DFT results

HSEsol predicts that BeMg₃Tl₂₄Cl₃₂ (Pm-3m) has a unit-cell volume of 1955 Å³ and a number of formula units Z of 1.